monoclinic ordered InSe$_{0.5}$S$_{0.5}$ (P2/m), (1+1) SL / RPA@r²SCAN / ΔE$_f$ -0.7 eV/atom
tetragonal Ac$_2$HfN$_2$O$_2$ (I4/mmm) / HSE / ΔE$_f$ -2.5 eV/atom